Calculated properties

When fcc Ca is calculated with DFT-PBEsol, the resistivity at 300 K of a square wire 8 nm wide is 32.3 μΩ cm.